Computed values

HSE06 predicts that V2Bi5O12 [C2/m] (spins ferromagnetic) has a theoretical bandgap of 1.18 eV.

vdW-DF3-opt2 gives Hf₃B₄ [Immm] a mass density of 11.90 g/cm³, a signed distance to the hull of all other phases (positive above) of 21 meV atom⁻¹ and a DOS(EF) of 0.34 per eV per atom.

HSE03 gives Ca₆In₂O [Fm-3m] (biaxially strained by +2% in the (110) plane, cell otherwise fixed) a theoretical bandgap of 0.00 eV.

r2SCAN predicts that Zn₃As₂ [P4₂/nmc] has an atomization energy per atom of 2.25 eV per atom.